Calculations on ZnBa2O3 (space group Immm) with rigid-ion Morse (force field) yield a volume of the conventional unit cell of 199.2 Å³, a number of atoms in the cell of 12 and a volume per atom of 16.60 Å³.

Calculations on LuKCs2Cl6 (space group Fm-3m) with r²SCAN+rVV10 yield a unit cell volume of 1320 Å³ and a number of formula units Z of 4.

With PBE, we obtain for Ge-I a cell volume of 197.2 Å³, a number of atoms in the cell of 8 and a volume per atom of 24.65 Å³.

With LDA, we obtain for Ta3Sb (space group Pm-3n) a unit cell volume (8 atoms) of 140.3 Å³ and a volume per atom of 17.53 Å³.

Calculations on B3 AlAs with PBE yield a unit cell volume of 188.0 Å³ and a number of atoms in the cell of 8.

With r²SCAN+rVV10, we obtain for PaCCl3 (space group P-1) a unit cell volume of 256.7 Å³ and a number of formula units Z of 2.

With r2SCAN, we obtain for V3BaO8 (space group Cm) a volume of the unit cell (24 atoms) of 308.9 Å³ and a volume per atom of 12.87 Å³.

Calculations on In4N3As (space group P3m1) with r2SCAN yield a unit cell volume of 146.0 Å³, a number of atoms in the cell of 8 and a volume per atom of 18.25 Å³.

With PBEsol, we obtain for WC-type ZrSe a cell volume (2 atoms) of 38.82 Å³ and a volume per atom of 19.41 Å³.

Calculations on Cs2SiF6 (space group Fm-3m) with SevenNet-0 (machine-learned potential) yield a cell volume V (Z = 4) of 743.9 Å³ and a volume per atom of 20.66 Å³.

With r2SCAN, we obtain for TaIr8 (space group I4/mmm) a cell volume V of 261.4 Å³ and a number of formula units Z of 2.

With r2SCAN, we obtain for La3Ge2Si (space group Cmcm) a cell volume V of 639.8 Å³, a number of atoms in the cell of 24 and a volume per atom of 26.66 Å³.